SnMn6Ge (P4/mmm, No. 123)
functional: PET-OMat-S (machine-learned potential)
remark: not the ground state
unit-cell volume: 103.3 Å³
number of formula units Z: 1

GeSi3O8 (C2/m, No. 12)
functional: PBEsol
unit-cell volume: 197.7 Å³
number of formula units Z: 2
volume per atom: 8.237 Å³

CdSrK2Sb2 (P-4m2, No. 115)
functional: PBEsol
unit-cell volume (Z = 1): 213.8 Å³
volume per atom: 35.64 Å³

Ga2Pd4Mg3 (P-3m1, No. 164)
functional: PBEsol
unit-cell volume (9 atoms): 137.1 Å³

IrHf (P4/mmm, No. 123)
functional: MS2
unit-cell volume (2 atoms): 33.78 Å³

Na2PdCl4 (P4/m)
functional: r²SCAN
unit-cell volume (Z = 1): 170.2 Å³

V4MoSc (F-43m, No. 216)
functional: WC
unit-cell volume: 356.4 Å³
number of formula units Z: 4

Ru2Ge (P-62m, No. 189)
functional: MACE-MPA-0 (machine-learned potential)
unit-cell volume (Z = 3): 131.8 Å³
volume per atom: 14.65 Å³

MgZnS2 (Cm)
functional: BEEF-vdW
unit-cell volume: 348.7 Å³
number of atoms in the cell: 16
volume per atom: 21.79 Å³

Ni2Gd7Te2 (Imm2, No. 44)
functional: r²SCAN
unit-cell volume (Z = 2): 603.5 Å³

Cr2AgNa2O8 (P2_1/c, No. 14)
functional: r²SCAN+U
unit-cell volume: 377.5 Å³
number of atoms in the cell: 26
volume per atom: 14.52 Å³

chalcopyrite AgGaS2 (I-42d)
functional: PBE
unit-cell volume: 357.4 Å³
number of atoms in the cell: 16
volume per atom: 22.34 Å³

Ba6Se3Te2S (C2/m)
functional: MACE-MPA-0 (machine-learned potential)
unit-cell volume: 932.9 Å³
number of formula units Z: 2

ErS (Fm-3m)
functional: PBE
remark: not the ground state
unit-cell volume: 172.8 Å³
number of atoms in the cell: 8

Tb4CrGa6Sn6 (Im-3m)
functional: PBE
unit-cell volume (Z = 2): 755.1 Å³
volume per atom: 22.21 Å³

SnGe9 (Cm, No. 8)
functional: MACE-MPA-0 (machine-learned potential)
unit-cell volume: 488.4 Å³
number of formula units Z: 2

ScCuO3 (P6_3/mmc, No. 194)
functional: r²SCAN+U
unit-cell volume: 107.4 Å³
number of atoms in the cell: 10

CrAlLa6O2 (Fm-3m, No. 225)
functional: MACE-MPA-0 (machine-learned potential)
unit-cell volume (40 atoms): 1038 Å³

Pd4Au (I4/mmm, No. 139)
functional: HSE12s
unit-cell volume (10 atoms): 154.9 Å³
volume per atom: 15.49 Å³

KC2O3F3 (Cm)
functional: PBE0
unit-cell volume (18 atoms): 353.2 Å³
volume per atom: 19.62 Å³

WCo2Pt (P4/mmm)
functional: r²SCAN
unit-cell volume: 50.71 Å³
number of atoms in the cell: 4
volume per atom: 12.68 Å³

Pd9SrP5 (P6_3/mmc, No. 194)
functional: r²SCAN
unit-cell volume: 507.0 Å³
number of atoms in the cell: 30
volume per atom: 16.90 Å³

Nb2Ge3 (C2/m)
functional: r²SCAN
unit-cell volume (Z = 2): 166.2 Å³

zincblende AgBr
functional: vdW-DF-C09
unit-cell volume (Z = 4): 229.1 Å³